First-principles data

formula & symmetry & theory & bulk modulus [GPa] \\
\hline
orthorhombic Sc-Ni-Pt compound Sc$_4$NiPt$_3$ & Pmmm & DFT-r2SCAN & 141 \\
Na3Ga(PO4)2 & P-1 & DFT-r2SCAN & 53 \\
CsKMo3O10 & P-1 & DFT-r2SCAN & 22 \\
LaRhZn2 & Cmcm & DFT-r2SCAN & 76 \\
monoclinic silver zinc oxide (Ag$_2$ZnO$_2$) & P2$_1$/c & DFT-r2SCAN & 76 \\
monoclinic lithium lead oxide (Li$_2$PbO$_3$) & C2/c & DFT-r2SCAN & 92 \\
Ni6CuSn & P-6m2 & DFT-r2SCAN & 187 \\
BaVMo2O8 & P-3m1 & r2SCAN+U & 62 \\